hexagonal Hf₄GaGeB₂ (P6̄m2, hexagonal) by DFT-PBEsol → cell volume 134.9 Å³, number of atoms in the cell 8
orthorhombic OsIr₃ (Cmmm, orthorhombic) by DFT-HSE06 → volume of the unit cell (Z = 2) 111.4 Å³, volume per atom 13.93 Å³
cubic ZrAuGa (F4̄3m, cubic) by PET-OMAD-S (machine-learned potential) → cell volume V 241.1 Å³, number of atoms in the cell 12
half-Heusler HfCoSb (F-43m) by vdW-DF3-opt2 → unit cell volume 218.8 Å³, number of atoms in the cell 12, volume per atom 18.23 Å³
hexagonal Ni₂Cr₂Se₅ (P6₃/mmc, hexagonal) by r2SCAN+rVV10 → unit cell volume 327.8 Å³, number of formula units Z 2
Hf3OsAu2Al (Cmcm) by DFT-r2SCAN → unit cell volume 506.5 Å³, number of formula units Z 4, volume per atom 18.09 Å³
Ag2AlGaS2Te2 (P1) by r2SCAN+D3(BJ)+SOC → cell volume (8 atoms) 201.8 Å³
tetragonal CoNi₁₂Li₃ (P4/mmm, tetragonal) by DFT-PBEsol → unit cell volume (16 atoms) 166.2 Å³
BaPdTeO6 (P312) by r2SCAN+rVV10 → cell volume 136.2 Å³, number of formula units Z 1
orthorhombic CrNb₂CN₂ (Immm, orthorhombic) by PET-OMat-S (machine-learned potential) → unit cell volume 127.3 Å³, number of atoms in the cell 12, volume per atom 10.61 Å³
orthorhombic KRb₃BrCl₃F₄ (Amm2, orthorhombic) by SevenNet-l3i5 (machine-learned potential) → cell volume V (Z = 2) 636.5 Å³
Sr7Zr(BO3)6 (R-3) by DFT-r2SCAN → volume of the unit cell (hexagonal axes) 1281 Å³, number of atoms in the cell 96
tetragonal CaZrV₂O₈ (I4̄m2, tetragonal) by DFT-r2SCAN → conventional cell volume (24 atoms) 303.5 Å³, volume per atom 12.65 Å³
AgZnGaS3 (Cm) by DFT-r2SCAN → unit cell volume (Z = 2) 250.7 Å³, volume per atom 20.89 Å³
tetragonal MoAl₈ (I4/mmm, tetragonal) by SevenNet-0 (machine-learned potential) (remark: doubtful: it relaxed to a cell whose proportions differ from the given one's by over 8%) → cell volume 284.9 Å³, number of formula units Z 2
orthorhombic Zn₄S₃Te (Amm2, orthorhombic) by DFT-r2SCAN → unit cell volume (16 atoms) 344.7 Å³
c-diindium trioxide by DFT-r2SCAN → volume of the conventional unit cell (80 atoms) 1049 Å³, volume per atom 13.11 Å³
TmCu4Ag (F-43m) by DFT-r2SCAN → unit-cell volume 347.3 Å³, number of atoms in the cell 24
hexagonal LaCuGe (P6̄m2, hexagonal) by optPBE-vdW → conventional cell volume 67.44 Å³, number of formula units Z 1
δ-MoN (P63mc) by DFT-PBE → unit cell volume (Z = 8) 162.1 Å³, volume per atom 10.13 Å³
rhombohedral Ga₄Al₂BSb₇ (R3m, rhombohedral) by DFT-PBEsol → unit-cell volume (hexagonal axes, 42 atoms) 1141 Å³, volume per atom 27.17 Å³
rhombohedral InGaAl₃As₅ (R3m, rhombohedral) by PET-MAD-S 1.6 (machine-learned potential) → unit cell volume (hexagonal axes) 718.8 Å³, number of formula units Z 3
monoclinic MoSTe (C2/m, monoclinic) by r2SCAN+rVV10 → unit cell volume 261.4 Å³, number of formula units Z 4
NaBaAgSnS4 (I-4) by PET-OMat-S (machine-learned potential) → cell volume V 424.6 Å³, number of atoms in the cell 16, volume per atom 26.53 Å³
monoclinic NaSnF₂Cl (P2₁/m, monoclinic) by DFT-PBEsol → unit cell volume 188.9 Å³, number of atoms in the cell 10, volume per atom 18.89 Å³
B1 lead monotelluride by GFN1-xTB (tight binding) → unit cell volume 241.3 Å³, number of atoms in the cell 8, volume per atom 30.17 Å³
cubic dicalcium silicide by SevenNet-0+D3(BJ) (machine-learned potential) → unit cell volume (12 atoms) 352.3 Å³, volume per atom 29.36 Å³
Li3Mn2Cr2O8 (P-1) by r2SCAN+U → unit-cell volume 140.4 Å³, number of formula units Z 1
tetragonal TiMnH (P4/nmm, tetragonal) by DFT-r2SCAN → unit cell volume (Z = 2) 66.72 Å³
SnCdTe2 (R-3m) by SevenNet-0 (machine-learned potential) → volume of the conventional unit cell (hexagonal axes, Z = 3) 368.3 Å³, volume per atom 30.69 Å³
triclinic Pd₂CoNiSb₈ (P1̄, triclinic) by DFT-r2SCAN → unit cell volume (Z = 1) 260.5 Å³, volume per atom 21.71 Å³
tetragonal InAlN₂ (I4̄2d, tetragonal) by PET-OMAD-S+D3(BJ) (machine-learned potential) → unit-cell volume 200.0 Å³, number of atoms in the cell 16